DFT results

r2SCAN run on MgNiSi in I4/mmm, no. 139 finished: electrons per atom (filled shells, Ni 3d) = 9.0, band centre from the Fermi level (filled shells, Ni 3d) = -2.25 eV, electrons per atom (filled shells, Si 3p) = 3.6, band centre from the Fermi level (filled shells, Si 3p) = -3.50 eV